Simulation summary

We ran PBEsol on ThRh2P2 [P4/nmm] and found that its conventional cell volume (10 atoms) is 162.9 Å³.

We ran RPBE on MoSiC2 [P-4m2] and found that its unit cell volume (Z = 1) is 48.52 Å³.